Zr2Au6In (space group C2/m) / r2SCAN (remark: metallic, and in good metals electrons carry most of the heat) / bulk over shear modulus: 4.02 / longitudinal sound speed: 3.63 km/s / transverse sound speed: 1.57 km/s / mean sound speed: 1.77 km/s / Debye temperature: 199 K / minimum lattice thermal conductivity: 0.53 W/(m K)